{"formula": "ZrTiGe", "sg": "P-62m", "case": "at 15 GPa", "xc": "r2SCAN", "lattice constant a [Å]": 7.112, "lattice constant c [Å]": 3.479, "density [g/cm³]": 6.921, "mean distance to the nearest neighbour [Å]": 2.659, "shortest distance from Zr to its first shell of neighbours [Å]": 2.579, "longest distance from Zr to its first shell of neighbours [Å]": 2.635}
{"formula": "Ba2Cu3P4", "sg": "Ibam", "xc": "r2SCAN", "mean interband ε2 from 800 to 2500 nm": 4.8}
{"formula": "AuAl3In2Se8", "sg": "P-4", "xc": "LDA", "calculated smallest direct gap [eV]": 0.605}
{"formula": "Li2RhO2F", "sg": "P-3m1", "xc": "r2SCAN+D3(BJ)", "calculated smallest direct gap [eV]": 2.186}
{"formula": "ordered ZnSe0.5S0.5", "sg": "I-42d", "case": "(001) facet", "xc": "r2SCAN", "surface energy [J/m2]": 0.68}
{"formula": "NiTi2S4", "sg": "C2/m", "xc": "HSE06", "hole mass in the heaviest direction [m_e]": 1.2, "hole density of states mass [m_e]": 0.95, "effective density of valence states at 300 K [per cm³]": 2.3e+19}
{"formula": "layered perovskite neodymium dititanate", "xc": "r2SCAN+U", "remark": "4f moments left out", "magnetic moment [μB/atom]": 0.00}
{"formula": "Y6IrO12", "sg": "R-3", "xc": "r2SCAN", "field gradient Vzz (Y) [×10²¹ V/m²]": -13.1, "field gradient's asymmetry (Y)": 0.36}
{"formula": "SrCo4Ge6", "sg": "I-42m", "xc": "r2SCAN", "interband ε2 (0.5 eV)": 24, "interband ε2 (0.75 eV)": 10, "interband ε2 (1 eV)": 8.8, "interband ε2 (1.25 eV)": 11, "interband ε2 (1.5 eV)": 15, "interband ε2 (2 eV)": 27}
{"formula": "Na2CaSnSTe3", "sg": "Cm", "xc": "HSE06", "calculated smallest direct gap [eV]": 2.001}
{"formula": "K2PbMnCl6", "sg": "C2/m", "xc": "r2SCAN+U+rVV10", "hole mass (along b) [m_e]": 1.6, "hole mass (along a) [m_e]": 2.0, "hole mass (normal to the ab plane) [m_e]": 9.6}
{"formula": "TaV2Mo", "sg": "P4/mmm", "xc": "r2SCAN", "mean Bader charge (Ta) [e]": -0.21, "mean Bader charge (V) [e]": 0.46, "mean Bader charge (Mo) [e]": -0.71}
{"formula": "Sc3HfIrPt3BiSb3", "sg": "R3m", "case": "(01-12) facet", "xc": "r2SCAN", "remark": "may be polar", "surface energy [J/m2]": 1.40}
{"formula": "spinel zinc manganite", "xc": "HSE06", "magnetic moment [μB/atom]": 0.00}
{"formula": "PtIn6Ga2O8", "sg": "Fm-3m", "case": "(111) surface, ending in 3 O over In3Ga, from the bulk band edges", "xc": "r2SCAN", "surface electron affinity [eV]": 4.50}
{"formula": "CrPd4", "sg": "I4/m", "case": "(110) facet, slab thickness = 12.9 Å", "xc": "r2SCAN", "remark": "not the ground state", "mean distance to the nearest neighbour [Å]": 2.690, "distance between the film's outermost nuclei [Å]": 11.88, "shortest distance between two atoms [Å]": 2.639}
{"formula": "anti-PbCl2-type Cs2S(001) with a bcc Nb(110) overlayer", "xc": "r2SCAN+rVV10", "remark": "this method failed a lab check: work of separation", "work of separation [J/m²]": 1.05}
{"formula": "LaHf5", "sg": "P-62m", "xc": "r2SCAN", "formation energy [eV/atom]": 0.16}
{"formula": "boron nitride", "sg": "F-43m", "case": "interstitial Li atom, defect formation energy minimized over growth conditions", "xc": "r2SCAN with HSE06 band edges", "formation energy with Fermi level at valence band top (charge 0) [eV]": 7.72}
{"formula": "ordered CuS0.5Te0.5", "sg": "I-42d", "xc": "PBEsol", "elastic constant C33 [GPa]": 89.54, "elastic constant C44 [GPa]": 13.76, "Poisson's ratio (Hill average)": 0.453}
{"formula": "YRuO3", "sg": "Pnma", "case": "+1.6% biaxial strain parallel to (010)", "xc": "PBEsol", "longest distance from Ru to its first shell of neighbours [Å]": 2.082, "strain normal to the (010) plane [%]": -1.515}
{"formula": "MgMnSe2", "sg": "P-4m2", "case": "+1% biaxial strain parallel to (001)", "xc": "evGW@r2SCAN", "calculated band gap [eV]": 3.18}
{"formula": "K2PtO3", "sg": "P6_3/mcm", "xc": "r2SCAN shifted to the HSE06 gap", "refractive index at long wavelengths": 2.05, "electronic permittivity": 4.20, "refractive index at 589 nm": 2.11, "birefringence at long wavelengths": 0.319, "birefringence at 589 nm": 0.355, "Abbe number": 24}
{"formula": "K4Se3S", "sg": "P3m1", "xc": "r2SCAN", "lowest optical phonon at the zone centre (negative if imaginary) [cm⁻¹]": 44.47}